Calculated properties

Sc2AuSe (space group R-3m); DFT-r2SCAN; unscreened Drude plasma frequency ħω_p: 3.73 eV; minimum unscreened plasma energy over polarizations: 3.56 eV; lowest plasmon energy: 11.99 eV; total solar absorptance of an opaque surface: 51 %; luminous transmittance of a 10 nm thick film: 39 %; width of the hyperbolic region: 0.00 eV
Pr2Cu2Cd (space group C2/m); DFT-r2SCAN; unscreened Drude plasma frequency ħω_p: 3.69 eV; minimum unscreened plasma energy over polarizations: 3.24 eV; lowest plasmon energy: 12.00 eV; plasmonic figure of merit −ε′/ε″ at 633 nm: 0.58; total solar absorptance of an opaque surface: 37 %; luminous transmittance of a 10 nm thick film: 37 %
Fe2NiB2 (space group P4/mbm); DFT-r2SCAN; unscreened Drude plasma frequency ħω_p: 4.38 eV; minimum unscreened plasma energy over polarizations: 4.01 eV; lowest plasmon energy: 23.41 eV; total solar absorptance of an opaque surface: 42 %; luminous transmittance of a 10 nm thick film: 22 %; width of the hyperbolic region: 0.00 eV
La2IrZn3Ge4 (space group P-4m2); DFT-r2SCAN; unscreened Drude plasma frequency ħω_p: 3.93 eV; minimum unscreened plasma energy over polarizations: 3.18 eV; lowest plasmon energy: 14.67 eV; plasmonic figure of merit −ε′/ε″ at 633 nm: 0.17; total solar absorptance of an opaque surface: 39 %; luminous transmittance of a 10 nm thick film: 22 %
YbIrGe (space group Pnma); DFT-r2SCAN; unscreened Drude plasma frequency ħω_p: 1.87 eV; minimum unscreened plasma energy over polarizations: 1.33 eV; total solar absorptance of an opaque surface: 49 %; luminous transmittance of a 10 nm thick film: 32 %; average interband contribution to Im(ε) in the 800–2500 nm range: 31
Y3Pt2Si2 (space group Cmcm); DFT-r2SCAN; unscreened Drude plasma frequency ħω_p: 3.07 eV; minimum unscreened plasma energy over polarizations: 1.76 eV; lowest plasmon energy: 15.48 eV; total solar absorptance of an opaque surface: 50 %; luminous transmittance of a 10 nm thick film: 30 %; width of the hyperbolic region: 0.00 eV
Zr2Ti3Ni2 (space group C2/m); DFT-r2SCAN; unscreened Drude plasma frequency ħω_p: 2.39 eV; minimum unscreened plasma energy over polarizations: 2.11 eV; lowest plasmon energy: 15.64 eV; total solar absorptance of an opaque surface: 42 %; luminous transmittance of a 10 nm thick film: 22 %; width of the hyperbolic region: 0.00 eV
Fe6CoRh (space group P4/mmm); DFT-r2SCAN; unscreened Drude plasma frequency ħω_p: 5.42 eV; lowest plasmon energy: 15.12 eV; plasmonic figure of merit −ε′/ε″ at 633 nm: 0.14; total solar absorptance of an opaque surface: 37 %; luminous transmittance of a 10 nm thick film: 21 %; width of the hyperbolic region: 0.00 eV
Ca2LaYSe4 (space group P2/m); r2SCAN+rVV10; unscreened Drude plasma frequency ħω_p: 4.04 eV; minimum unscreened plasma energy over polarizations: 3.37 eV; lowest plasmon energy: 1.93 eV; above-plasmon transparency window width: 0.00 eV; total solar absorptance of an opaque surface: 59 %; luminous transmittance of a 10 nm thick film: 83 %
Ca4Hg3Sb (space group I4/mmm); DFT-r2SCAN; unscreened Drude plasma frequency ħω_p: 3.77 eV; lowest plasmon energy: 9.31 eV; plasmonic figure of merit −ε′/ε″ at 633 nm: 0.68; total solar absorptance of an opaque surface: 39 %; luminous transmittance of a 10 nm thick film: 34 %; width of the hyperbolic region: 0.00 eV
Mo3Rh3Pt2 (space group Pmmm); DFT-r2SCAN; unscreened Drude plasma frequency ħω_p: 4.48 eV; minimum unscreened plasma energy over polarizations: 4.25 eV; plasmonic figure of merit −ε′/ε″ at 633 nm: 0.22; total solar absorptance of an opaque surface: 29 %; luminous transmittance of a 10 nm thick film: 9 %; width of the hyperbolic region: 0.00 eV
CaPd6As4 (space group P-6m2); DFT-r2SCAN; unscreened Drude plasma frequency ħω_p: 3.42 eV; minimum unscreened plasma energy over polarizations: 3.05 eV; lowest plasmon energy: 16.59 eV; plasmonic figure of merit −ε′/ε″ at 633 nm: 0.38; total solar absorptance of an opaque surface: 42 %; luminous transmittance of a 10 nm thick film: 38 %
AuSbAs (space group P213); DFT-r2SCAN; unscreened Drude plasma frequency ħω_p: 4.62 eV; lowest plasmon energy: 15.99 eV; total solar absorptance of an opaque surface: 39 %; luminous transmittance of a 10 nm thick film: 16 %; average interband contribution to Im(ε) in the 800–2500 nm range: 34
ScZrZn6 (space group P-6m2); DFT-r2SCAN; unscreened Drude plasma frequency ħω_p: 3.99 eV; minimum unscreened plasma energy over polarizations: 3.89 eV; lowest plasmon energy: 14.46 eV; plasmonic figure of merit −ε′/ε″ at 633 nm: 0.16; total solar absorptance of an opaque surface: 39 %; luminous transmittance of a 10 nm thick film: 30 %
Hf3Ir7Si4 (space group C2/m); DFT-r2SCAN; unscreened Drude plasma frequency ħω_p: 2.88 eV; minimum unscreened plasma energy over polarizations: 2.44 eV; lowest plasmon energy: 23.56 eV; total solar absorptance of an opaque surface: 49 %; luminous transmittance of a 10 nm thick film: 23 %; width of the hyperbolic region: 0.00 eV
TaAl10 (space group Fd-3m); DFT-r2SCAN; unscreened Drude plasma frequency ħω_p: 2.66 eV; lowest plasmon energy: 16.31 eV; plasmonic figure of merit −ε′/ε″ at 633 nm: 0.23; total solar absorptance of an opaque surface: 32 %; luminous transmittance of a 10 nm thick film: 13 %; average interband contribution to Im(ε) in the 800–2500 nm range: 67
Y4RhS3 (space group Cmmm); DFT-r2SCAN; unscreened Drude plasma frequency ħω_p: 2.99 eV; minimum unscreened plasma energy over polarizations: 2.50 eV; lowest plasmon energy: 12.68 eV; total solar absorptance of an opaque surface: 55 %; luminous transmittance of a 10 nm thick film: 44 %; width of the hyperbolic region: 0.00 eV
NaCu4Sb2 (space group R-3m); DFT-r2SCAN; unscreened Drude plasma frequency ħω_p: 4.42 eV; minimum unscreened plasma energy over polarizations: 0.58 eV; lowest plasmon energy: 14.03 eV; total solar absorptance of an opaque surface: 51 %; luminous transmittance of a 10 nm thick film: 31 %; width of the hyperbolic region: 0.96 eV
La2PtCu3Al4 (space group P-4m2); DFT-r2SCAN; unscreened Drude plasma frequency ħω_p: 4.28 eV; minimum unscreened plasma energy over polarizations: 3.32 eV; lowest plasmon energy: 13.17 eV; plasmonic figure of merit −ε′/ε″ at 633 nm: 0.34; total solar absorptance of an opaque surface: 37 %; luminous transmittance of a 10 nm thick film: 32 %
TaNi3Se4 (space group P-43m); DFT-r2SCAN; unscreened Drude plasma frequency ħω_p: 1.29 eV; lowest plasmon energy: 19.21 eV; total solar absorptance of an opaque surface: 69 %; luminous transmittance of a 10 nm thick film: 68 %; average interband contribution to Im(ε) in the 800–2500 nm range: 12
Zr2Pd3Ga4 (space group Cmce); DFT-r2SCAN; unscreened Drude plasma frequency ħω_p: 3.08 eV; minimum unscreened plasma energy over polarizations: 2.78 eV; lowest plasmon energy: 14.68 eV; plasmonic figure of merit −ε′/ε″ at 633 nm: 0.22; total solar absorptance of an opaque surface: 41 %; luminous transmittance of a 10 nm thick film: 32 %